Simulation summary

| formula | symmetry | functional | maximum thickness-shear electromechanical coupling coefficient k² [%] | maximum effective transverse piezoelectric coefficient e$_{31}$,f [C m⁻²] | maximum energy harvesting figure of merit [GPa] |
|---|---|---|---|---|---|
| AlSe | P6$_{3}$mc, hexagonal | r2SCAN+rVV10 and r2SCAN | 0.0 | 0.01 | 0 |
| Al$_{2}$BaSiS$_{6}$ | P1, triclinic | r²SCAN | 5.2 | 0.38 | 1.4 |